DFT results

[r²SCAN] Pt2BiSb [P-6m2]: magnetic moment = 0.00 μB per formula unit
[r²SCAN] Sr3SnS4 [Fmm2]: total spin moment = 0.00 μB per formula unit
[r²SCAN] FePd6Bi [Fm-3m]: magnetic moment = 0.00 μB per formula unit
[PBE] L12 Ni3Fe [Pm-3m]: total magnetic moment per formula unit = 4.73 μB